At the r²SCAN level, Na2Li5Sn4 (#166) shows a shear modulus G of 11.5 GPa, a Young's modulus (Y) of 30.0 GPa, a Poisson ratio (ν) of 0.30, a ρ of 3.61 g cm⁻³, a bulk modulus −V(∂P/∂V) of 24.9 GPa and a universal elastic anisotropy index of 2.4.
According to r²SCAN, CdIn2S4 (#111) has a shear modulus G of 18 GPa and a Young's modulus (Y) of 46.7 GPa.
According to r²SCAN, Ba2Ag2TeSeF2 (#99) has a shear modulus G of 21.4 GPa, a Young's modulus (Y) of 56.1 GPa, a Poisson ratio (ν) of 0.31, a ρ of 6.41 g cm⁻³, a bulk modulus −V(∂P/∂V) of 48.2 GPa and a universal elastic anisotropy index of 0.76.
At the r²SCAN level, Sc6Os6Ga16Al (#225) shows a shear modulus G of 68 GPa and a Young's modulus (Y) of 172 GPa.
According to r²SCAN+rVV10, Sc5Se8 (#12) has a shear modulus G of 23.3 GPa, a Young's modulus (Y) of 60.3 GPa, a Poisson ratio (ν) of 0.30, a ρ of 4.47 g cm⁻³, a bulk modulus −V(∂P/∂V) of 49.2 GPa and a universal elastic anisotropy index of 0.22.
According to r²SCAN+rVV10, Bi5S8 (#216) has a shear modulus G of 7 GPa and a Young's modulus (Y) of 19 GPa.
According to r²SCAN, Cu3SeS (#186) has a shear modulus G of 16.6 GPa, a Young's modulus (Y) of 46.7 GPa, a Poisson ratio (ν) of 0.41, a ρ of 5.93 g cm⁻³, a bulk modulus −V(∂P/∂V) of 84.3 GPa and a universal elastic anisotropy index of 0.23.
At the r²SCAN level, GdAu2In (Fm-3m) shows a shear modulus G of 22.3 GPa, a Young's modulus (Y) of 62.1 GPa, a Poisson ratio (ν) of 0.39, a ρ of 12.9 g cm⁻³, a bulk modulus −V(∂P/∂V) of 97.1 GPa and a universal elastic anisotropy index of 0.45.
According to r²SCAN, Ba2La3Sn4 (P21/c) has a shear modulus G of 25.5 GPa, a Young's modulus (Y) of 63.5 GPa, a Poisson ratio (ν) of 0.25, a ρ of 5.89 g cm⁻³, a bulk modulus −V(∂P/∂V) of 41.8 GPa and a universal elastic anisotropy index of 0.22.
At the r²SCAN level, Y8GaSe4S3 (#166) shows a shear modulus G of 50.9 GPa, a Young's modulus (Y) of 126 GPa, a Poisson ratio (ν) of 0.24, a ρ of 5.33 g cm⁻³, a bulk modulus −V(∂P/∂V) of 81.7 GPa and a universal elastic anisotropy index of 0.99.
According to r²SCAN, zircon-type SmVO4 has a shear modulus G of 47 GPa and a Young's modulus (Y) of 127 GPa.
According to r²SCAN, Y4SeS2 (#166) has a shear modulus G of 41.8 GPa, a Young's modulus (Y) of 106 GPa, a Poisson ratio (ν) of 0.27, a ρ of 4.89 g cm⁻³ and a bulk modulus −V(∂P/∂V) of 76.7 GPa.